PtAg$_3$ in Pm$\bar{3}$m by CHGNet 0.3.0 (machine-learned potential) -> unit cell volume (4 atoms) 68.58 Å³, volume per atom 17.14 Å³
GaYAs2 in P3m1 by PBE -> volume of the conventional unit cell (4 atoms) 116.5 Å³
TiNbSi2 in Pmmm by PBE -> unit cell volume 61.47 Å³, number of atoms in the cell 4
ScGeAsO$_6$ in P312 by r2SCAN -> unit cell volume 92.43 Å³, number of atoms in the cell 9
Ba$_2$CN$_2$F$_2$ in P$\bar{3}$m1 by PET-MAD-S 1.6 (machine-learned potential) -> volume of the conventional unit cell (Z = 1) 140.9 Å³, volume per atom 20.14 Å³
TeAsI in P2$_1$/m by r2SCAN+D4+SOC -> unit cell volume (6 atoms) 200.6 Å³
TaVMoRu in P4mm by optB88-vdW -> volume of the unit cell (4 atoms) 60.91 Å³
LaFeGa$_5$ in P4/mmm by MACE-MPA-0 (machine-learned potential) (remark: not the ground state) -> volume of the conventional unit cell (7 atoms) 133.3 Å³
InBr$_2$F in Immm by r2SCAN+rVV10 -> unit cell volume 202.9 Å³, number of formula units Z 2
BiInTa2O8 in P2/c by r2SCAN+rVV10 -> conventional cell volume 302.4 Å³, number of formula units Z 2
W$_2$TaAl$_3$ in Cmmm by r2SCAN -> volume of the conventional unit cell 187.3 Å³, number of atoms in the cell 12, volume per atom 15.61 Å³
Mg$_4$ZrAg$_5$ in P4/mmm by PBEsol -> unit cell volume 179.4 Å³, number of atoms in the cell 10